Within DFT (r2SCAN), Pt6In2H (Fm-3m) is found to have a states at the Fermi level per eV per atom of its element (Pt 5d) of 0.67, a states at the Fermi level per eV per atom of its element (In 5s) of 0.11, a states at the Fermi level per eV per atom of its element (In 5p) of 0.097 and a states at the Fermi level per eV per atom of its element (H 1s) of 0.016.